DFT results

compound  space group  system  theory  remark  result  measured
Ba6 S2 Se1 Te3  C2/m  at T = 600 K  r²SCAN+rVV10  -  lattice thermal conductivity κL 1.7 W/(m K); phonon thermal conductivity of the isotopically pure crystal 1.7 W/(m K); lattice thermal conductivity at a grain size of 100 nm 1.3 W/(m K); lattice thermal diffusivity αL 1.6 mm²/s; volumetric heat capacity at constant volume 1.08 MJ/(m³ K); heat-capacity-weighted anharmonic phonon linewidth as a percentage of frequency 4.2  -
Nb1 Rh1 Ti2  P4/mmm  -  r²SCAN  -  E_f -0.45 eV/atom  -
kesterite Cu2ZnSnSe4  I-4  Zn on Cu's site, site 2a at 0 0 0, in the growth that favours it most  r²SCAN with HSE06 band edges  -  E_form (EF at midgap) 0.27 eV  -
Pd6Au5Zn  Immm  Pt substituting for Au (site 2 of 3), 10% Pt  HSE06  -  density of states N(E) averaged over approximately EF ± 0.4 eV 0.413 states/eV per atom  -
Ag1 S7 Sn1 Y3  P6_3  -  r²SCAN  -  number of 4d electrons per silver atom in filled states 9.8; DOS-weighted average of E − E_VBM over occupied Ag 4d states -3.49 eV; number of 4d electrons per yttrium atom in filled states 1.7; number of 5s electrons per tin atom in filled states 1.2; DOS-weighted average of E − E_VBM over occupied Sn 5s states -8.47 eV; number of 5p electrons per tin atom in filled states 1.9  -
CsAuC2  P4/mmm  -  HSE06  -  calculated density 4.815 g cm⁻³; average nearest-neighbor distance ⟨dNN⟩ 1.984 Å; cell parameter a 4.841 Å; unit-cell parameter c 5.208 Å; average of the 8 shortest interatomic distances from the Cs site 3.478 Å  -
Au1 Ca4  Pm-3m  -  r²SCAN  -  minimum Ca–Au interatomic distance 2.90 Å; shortest Ca–Ca distance 4.10 Å  -
Al7 Cr3 Te14  P-3  scheme: MBD-FI, parts: layers  HSE06+MBD-FI (on r²SCAN+rVV10's structures, with its gain from restacking)  -  HSE06+MBD-FI exfoliation energy 13.2 meV Å⁻²  -
Ag1 In1 Sn1  C2/m  uniaxial [001] strain of -2%  HSE06  doubtful: it relaxed to a cell whose proportions differ from the given one's by over 8%  calculated E_gap 0.00 eV  -
Ir5 Mn1 Nb2  Amm2  -  r²SCAN  -  absolute value of the spin moment μS at the Mn site (SOC included) 3.47 Bohr magnetons  -
Sr3ScZn4  P4/mmm  -  r²SCAN  -  average Bader volume per Sr atom 21.3 Å³; average Bader volume per Sc atom 13.9 Å³; average Bader volume per Zn atom 32.3 Å³  -
SnMoS3Te  P3m1  -  r²SCAN+rVV10  -  min. optical phonon freq. at Γ (imag. as negative) -45.30 cm-1  -
CsRbCdI4  P21/m  -  r²SCAN+rVV10  -  number of 5p electrons per cesium atom in filled states 6.0; DOS-weighted average of E − E_VBM over occupied Cs 5p states -7.43 eV; number of 4p electrons per rubidium atom in filled states 6.0; DOS-weighted average of E − E_VBM over occupied Rb 4p states -9.98 eV; number of 4d electrons per cadmium atom in filled states 10; DOS-weighted average of E − E_VBM over occupied Cd 4d states -7.69 eV  -
K2SrTh2Mo6O24  P-1  -  r²SCAN  -  ⟨q_Bader⟩(K) 0.88 e; ⟨q_Bader⟩(Sr) 1.71 e; ⟨q_Bader⟩(Th) 2.91 e; ⟨q_Bader⟩(Mo) 2.82 e; ⟨q_Bader⟩(O) -1.09 e  -
Ag5 Ga4 Zn1  C2/m  -  r²SCAN  -  density of states at the Fermi energy 0.29 per eV per atom  -
Ba3 Mo1 O6  P2_1/c  holes  r²SCAN + spin-orbit coupling  The holes are so heavy that they may hop rather than move in bands, which the calculation assumes  Seebeck coefficient at 900 K and a carrier concentration of 1e+18 cm⁻³ 835 uV/K; Seebeck coefficient at 900 K and a carrier concentration of 1e+19 cm⁻³ 637 uV/K; Seebeck coefficient at 900 K and a carrier concentration of 1e+20 cm⁻³ 438 uV/K; Seebeck coefficient at 900 K and a carrier concentration of 1e+21 cm⁻³ 239 uV/K  -
SrMgO2  P3121  on the lattice of BaMgO2  HSE06  -  calculated E_gap 4.33 eV  -
Co4 Ti3 V1  P4/mmm  -  r²SCAN  metallic, and in good metals electrons carry most of the heat  Pugh ratio (K/G) 1.88; longitudinal sound velocity 6.55 km s⁻¹; shear wave velocity 3.65 km s⁻¹; average acoustic velocity 4.07 km s⁻¹; θD 515 K; κL,min 1.4 W/(m K)  -
In3 Rh1  Pnma  -  r²SCAN  -  ρλ along the worst axis 21.8 ×10⁻¹⁶ Ω m²  -
Al1 Hf2 N3  Immm  -  PET-OMat-S (machine-learned potential)  -  volume per atom 10.8 Å3/atom  -
Al2 Li1 Pt1  Fm-3m  -  PET-OMAD-S (machine-learned potential)  -  bulk modulus 121 GPa  -
Au2 F6 Pd1  P-1  holes  HSE06 + spin-orbit coupling  The holes are so heavy that they may hop rather than move in bands, which the calculation assumes  maximum PF/τ at room temperature 11 ×10¹⁰ W/(m K² s); maximum PF/τ at 600 K 11 ×10¹⁰ W/(m K² s); maximum PF/τ at 900 K 9.5 ×10¹⁰ W/(m K² s)  -
In1 La5 Pd2  I4/mcm  -  r²SCAN  -  shortest Pd–Pd distance 3.08 Å; minimum La–Pd interatomic distance 3.12 Å; minimum La–In interatomic distance 3.47 Å  -
Li4Pt3Si  R32  As substituting for Si, 1 in 4  MS0  doubtful: it includes the strain energy of another functional's geometry  substitution energy 0.62 eV  -
C1 Sr1  C2/m  -  r²SCAN+rVV10  -  C46 2.5 GPa  -
Ga16 Ir7 Ti6  Fm-3m  -  r²SCAN  -  reflectance at a wavelength of 450 nm 49 %; reflectance at a wavelength of 550 nm 59 %; reflectance at a wavelength of 633 nm 61 %; reflectance at a wavelength of 650 nm 61 %  -
F6 Li2 Zr1  P-31m  -  HSE06  -  calculated smallest valence-to-conduction band separation at the same k-point 9.23 eV  -
Pr2(HPO3)3·H2O  P21/c  Hf on Pr's site, site 4e at 0.09 0.21 0.46, in equilibrium with the phases into which the crystal would decompose  r²SCAN with HSE06 band edges  -  charge-state +1 formation energy (EF at the VB maximum) -2.54 eV; charge-state 0 formation energy (EF at the VB maximum) 3.27 eV; charge-state -1 formation energy (EF at the VB maximum) 7.71 eV; charge-state -2 formation energy (EF at the VB maximum) 14.39 eV; charge-state -3 formation energy (EF at the VB maximum) 20.12 eV  -
tetragonal Ga2AsP (001) [zincblende (100)] grown on tetragonal WO3 (001)  -  -  r²SCAN+rVV10 with HSE06 band edges  -  valence band step from WO3 to Ga2AsP 2.10 eV; conduction band step from WO3 to Ga2AsP 2.19 eV  -
As1 Co1 S1  Pmn2_1  strained +3.6% in shear between [010] and [001]  HSE06  -  calculated E_gap 0.80 eV  unstrained As1 Co1 S1 (cobaltite, Pca21): band gap 0.75 eV (298 K)
Sc2Rh5Te  Pbam  -  r²SCAN  -  mean interband ε″ (800–2500 nm) 35  -
Ca1 Ni1 Si2  Cmmm  -  PBEsol  -  density of states N(E) averaged over approximately EF ± 0.2 eV 0.403 states/eV per atom; isotropic shear modulus μ (Hill approximation) 68.89 GPa; E_Hill 169.1 GPa; total-energy difference E − E_Cmcm 34.35 meV/atom; VRH Poisson's ratio 0.227; longitudinal sound velocity vl (polycrystalline) 7.053 km s⁻¹  -